Computed values

Ru3Sn6Sr [Cmcm], Ru-99 Moessbauer spectrometry; r2SCAN meta-GGA; mean isomer shift against Ru metal -0.59 mm/s
Sr6La4Zn3Ru2O20 [P1], 99Ru Mössbauer spectrum; r2SCAN meta-GGA; mean isomer shift against Ru metal 0.07 mm/s